Computed values

Task: estimate the GGA-PBEsol result for Ti6SiC2N2 (space group C2/m, No. 12).
Answer: density of states within about 0.4 eV of the Fermi level 0.385 states/eV per atom

Task: estimate the r²SCAN result for AgNiCr2 (space group P4/mmm, No. 123) (keeping the Cr2NiCu lattice).
Answer: density of states within about 0.4 eV of the Fermi level 0.996 states/eV per atom, largest spin moment on one atom 2.731 μB and orbital moment of the most magnetic element -0.006 μB

Task: estimate the HISS result for ruthenium substituting for palladium in L12 Cu3Pd (site fraction 1/8).
Answer: density of states within about 0.4 eV of the Fermi level 0.254 states/eV per atom

Q: What does GGA-PBEsol give for Zn substituting for Pd in MnP-type PdSi (space group Pnma) (1 in 16)?
A: The density of states within about 0.4 eV of the Fermi level is 0.298 states/eV per atom.

Q: What does HSE give for U2PtC2 (space group I4/mmm)?
A: The density of states within about 0.4 eV of the Fermi level is 0.486 states/eV per atom, the spin polarisation near the Fermi level is 49.54 % and the largest spin moment on one atom is 1.386 μB.

Q: What does r2SCAN+rVV10 give for nickel substituting for palladium (site 1 of 2) in AlPd4 (space group P213, No. 198) (6.25% Ni substitution)?
A: The density of states within about 0.4 eV of the Fermi level is 0.666 states/eV per atom.

Task: estimate the OFR2 result for W2ZrN3 (space group R32, No. 155).
Answer: density of states within about 0.4 eV of the Fermi level 0.360 states/eV per atom

Task: estimate the vdW-DF3-opt2 result for a neutral titanium-on-hafnium antisite defect in Ti3HfC2 (space group P-3m1, No. 164) (36-atom supercell).
Answer: density of states within about 0.4 eV of the Fermi level 0.864 states/eV per atom